At the PBE level, RuZrSi (P-62m, No. 189) shows a unit cell volume of 144.3 Å³ and a number of formula units Z of 3. At the r2SCAN+rVV10 level, NdP3O9 (C222_1, No. 20) shows a unit-cell volume (Z = 4) of 691.1 Å³. At the r2SCAN+U level, NiFeNbO4F2 (Pm) shows a cell volume (18 atoms) of 201.8 Å³ and a volume per atom of 11.21 Å³. At the r2SCAN+rVV10 level, Cs4Ni2Te5S (Pm) shows a unit-cell volume (12 atoms) of 434.9 Å³. According to r2SCAN, Sn2PbSrO6 (I-42m, No. 121) has a unit cell volume of 268.4 Å³ and a number of atoms in the cell of 20. At the PET-OMat-S (machine-learned potential) level, Ir3Ru2Si10 (I4/mmm, No. 139) shows a unit-cell volume of 466.3 Å³, a number of formula units Z of 2 and a volume per atom of 15.54 Å³. At the rev-vdW-DF2 level, rock-salt BiLu shows a conventional cell volume of 239.8 Å³ and a number of atoms in the cell of 8. At the r2SCAN+rVV10 level, LaLi2GeN2 (P2_1/m, No. 11) shows a volume of the unit cell of 172.9 Å³ and a number of atoms in the cell of 12. According to r2SCAN, HgTeS3 (R3c, No. 161) has a cell volume V (hexagonal axes, 30 atoms) of 848.7 Å³. According to PET-OMat-S (machine-learned potential), Li3H3ICl2Br3 (Cm, No. 8) has a unit cell volume (24 atoms) of 607.1 Å³. At the r2SCAN level, Al3IrHf2 (P6_3/mmc, No. 194) shows a conventional cell volume of 199.3 Å³, a number of formula units Z of 2 and a volume per atom of 16.61 Å³. According to r2SCAN, ThP2 (Pnma, No. 62) has a unit-cell volume (12 atoms) of 264.1 Å³. At the r2SCAN level, NaPbFe2O6 (Fm-3m) shows a cell volume V (Z = 4) of 427.6 Å³ and a volume per atom of 10.69 Å³. According to r2SCAN, NbHf2Co2N5 (P6_3/mmc, No. 194) has a volume of the unit cell of 229.2 Å³ and a number of atoms in the cell of 20. At the r2SCAN level, Ga2La3Eu3O10 (Fmm2, No. 42) shows a cell volume V of 1040 Å³ and a number of formula units Z of 4. According to PBE, MgDyLaBaSe2S3 (Cmc2_1, No. 36) has a unit cell volume (36 atoms) of 935.3 Å³. At the rVV10 level, MoW2NbSe8 (P-6m2, No. 187) shows a conventional cell volume (Z = 1) of 260.7 Å³. At the PBEsol level, Pt4WMo (Pmmn, No. 59) shows a unit cell volume of 179.0 Å³ and a number of formula units Z of 2. At the r2SCAN level, SrSi7P10 (P1, No. 1) shows a conventional cell volume (Z = 1) of 365.9 Å³. According to PET-MAD-S 1.6 (machine-learned potential), V3MoC4 (I4/mmm) has a volume of the conventional unit cell (Z = 2) of 149.7 Å³. According to r2SCAN, MoTi2 (I4/mmm, No. 139) has a cell volume V of 99.12 Å³, a number of atoms in the cell of 6 and a volume per atom of 16.52 Å³. At the r2SCAN+rVV10 level, AgK3Cs2As2 (C222_1, No. 20) shows a volume of the conventional unit cell of 1200 Å³ and a number of formula units Z of 4. At the r2SCAN level, Zn3Np (Pm-3m, No. 221) (remark: not the ground state) shows a unit cell volume of 77.49 Å³ and a number of formula units Z of 1. According to r2SCAN+rVV10, TaGaSCl4 (C2) has a cell volume V of 357.7 Å³ and a number of formula units Z of 2. At the SOGGA level, MnSe (P6_3/mmc, No. 194) (remark: not the ground state) shows a unit cell volume (Z = 2) of 67.46 Å³. At the PET-OMat-S (machine-learned potential) level, VHf3 (Fm-3m, No. 225) shows a cell volume of 325.1 Å³ and a number of atoms in the cell of 16. At the PBEsol level, MgCd3Se2S2 (Pm) shows a unit-cell volume of 206.0 Å³, a number of formula units Z of 1 and a volume per atom of 25.75 Å³. According to r2SCAN+D3(BJ), TaNaOCl4 (C2, No. 5) has a cell volume of 313.6 Å³ and a number of atoms in the cell of 14. At the LDA level, C6H5BrN2 (P-1, No. 2) shows a unit cell volume of 315.6 Å³, a number of atoms in the cell of 28 and a volume per atom of 11.27 Å³. According to GFN1-xTB (tight binding), AlGa6P3As4 (R3m, No. 160) has a unit cell volume (hexagonal axes, Z = 3) of 965.3 Å³. According to PBEsol, Ti2RuAgAl2 (P-6m2) has a unit cell volume (Z = 1) of 91.02 Å³. According to r2SCAN, ZnHf2Si4 (Cmcm, No. 63) has a unit cell volume of 444.9 Å³ and a number of formula units Z of 4.